Simulation summary

crystal & symmetry & theory & result \\
\hline
Fe3Ni2 & No. 53 & r2SCAN + SOC & orbital moment μL of Ni for spins parallel to the a axis 0.048 μB; Ni orbital moment for magnetization along the b axis 0.051 μB \\
VCr2Si6 & C222 & r2SCAN + SOC & V orbital moment for magnetization along the b axis 0.004 μB; orbital moment μL of V for spins parallel to the a axis 0.006 μB; orbital moment μL of Cr for spins parallel to the a axis 0.004 μB \\
RbBa2V2F11 & No. 139 & r2SCAN + SOC & mL(V) with spins along the c direction -0.002 μB; V orbital moment for magnetization along the b axis -0.042 μB \\
NbCoP & No. 62 & r2SCAN + SOC & mL(Co) with spins along the c direction 0.028 μB \\
Cr3NiRh4 & I4/mmm & r2SCAN + SOC & mL(Ni) with spins along the c direction 0.059 μB; orbital moment μL of Ni for spins parallel to the a axis 0.055 μB; orbital moment μL of Rh for spins parallel to the a axis 0.019 μB \\
WFe2 & P63/mmc & r2SCAN + SOC & orbital moment μL of W for spins parallel to the a axis -0.050 μB \\
Cr2Ni6Ir & Fmmm & r2SCAN + SOC & Cr orbital moment for magnetization along the b axis 0.028 μB \\
TiV4Mn5 & No. 123 & r2SCAN + SOC & mL(Ti) with spins along the c direction -0.011 μB \\
Sc5Fe2Cu & No. 140 & r2SCAN + SOC & mL(Cu) with spins along the c direction 0.001 μB; orbital moment μL of Cu for spins parallel to the a axis 0.002 μB \\
MgZrNi10 & No. 47 & r2SCAN + SOC & orbital moment μL of Zr for spins parallel to the a axis -0.004 μB \\
La2Co2Ge2N & C2/m & r2SCAN + SOC & Co orbital moment for magnetization along the b axis 0.049 μB; N orbital moment for magnetization along the b axis 0.003 μB \\
CaNiRh2B & No. 123 & r2SCAN + SOC & mL(Ni) with spins along the c direction 0.031 μB \\
Zr2Co2Au & No. 127 & r2SCAN + SOC & mL(Co) with spins along the c direction 0.044 μB; orbital moment μL of Co for spins parallel to the a axis 0.055 μB \\
BiCrTeO6 & No. 163 & r2SCAN + SOC & orbital magnetic moment of chromium with spins along [120] -0.033 μB \\
CoTi2S4 & No. 227 & r2SCAN + SOC & orbital moment μL of Co for spins parallel to the a axis 0.090 μB; orbital moment μL of Ti for spins parallel to the a axis -0.011 μB \\
MgCoRh2N & No. 123 & r2SCAN + SOC & mL(Co) with spins along the c direction 0.080 μB; mL(N) with spins along the c direction -0.002 μB \\
Rh2IrPt9 & No. 123 & r2SCAN + SOC & orbital moment μL of Ir for spins parallel to the a axis 0.001 μB \\
VNi3Pd12 & P4/mmm & r2SCAN + SOC & mL(V) with spins along the c direction -0.002 μB; orbital moment μL of V for spins parallel to the a axis 0.003 μB \\
CaRhAsO6 & P-31c & r2SCAN + SOC & mL(Rh) with spins along the c direction 0.052 μB; mL(O) with spins along the c direction 0.004 μB; orbital magnetic moment of rhodium with spins along [1 −1 0] 0.092 μB; orbital magnetic moment of oxygen with spins along [1 −1 0] 0.005 μB \\
TiV2Rh & No. 216 & r2SCAN + SOC & orbital moment μL of Rh for spins parallel to the a axis 0.010 μB \\
Sc2CoAs & Amm2 & r2SCAN + SOC & Co orbital moment for magnetization along the b axis 0.054 μB; mL(Co) with spins along the c direction 0.059 μB \\
Mn3SeS3 & No. 217 & r2SCAN + SOC & orbital moment μL of Mn for spins parallel to the a axis 0.004 μB; orbital moment μL of Se for spins parallel to the a axis 0.015 μB \\
CsMnBi & No. 129 & r2SCAN + SOC & orbital moment μL of Mn for spins parallel to the a axis 0.048 μB \\
VFe3Co & P21/m & r2SCAN + SOC & V orbital moment for magnetization along the b axis -0.025 μB; Co orbital moment for magnetization along the b axis 0.063 μB \\
Mn2Co2RhPtAl2 & No. 115 & r2SCAN + SOC & mL(Rh) with spins along the c direction -0.009 μB; mL(Pt) with spins along the c direction 0.023 μB; orbital moment μL of Rh for spins parallel to the a axis -0.009 μB; orbital moment μL of Pt for spins parallel to the a axis 0.024 μB \\
Tl2PbCu(NO2)6 & Fmmm & r2SCAN + SOC & orbital moment of Cu with magnetisation in the [1 0.01 0] direction 0.017 μB; orbital moment of Cu with magnetisation in the [−0.01 1 0] direction 0.024 μB \\
Fe2NiRh & No. 47 & r2SCAN + SOC & orbital moment μL of Ni for spins parallel to the a axis 0.042 μB \\
SrLa12Co6 & No. 204 & r2SCAN + SOC & La orbital moment for magnetization along the b axis -0.002 μB; orbital moment μL of Sr for spins parallel to the a axis 0.002 μB; orbital moment μL of La for spins parallel to the a axis -0.003 μB \\
Co2Ni4Cu & No. 166 & r2SCAN + SOC & mL(Co) with spins along the c direction 0.073 μB; orbital moment μL of Co for spins parallel to the a axis 0.071 μB \\
CaCo2Ga & No. 166 & r2SCAN + SOC & mL(Co) with spins along the c direction 0.061 μB; orbital moment μL of Co for spins parallel to the a axis 0.061 μB \\
FeCoP & No. 189 & r2SCAN + SOC & orbital moment μL of Co for spins parallel to the a axis 0.035 μB \\
YSc2Fe & P4/mmm & r2SCAN + SOC & mL(Sc) with spins along the c direction -0.003 μB; orbital moment μL of Sc for spins parallel to the a axis -0.003 μB \\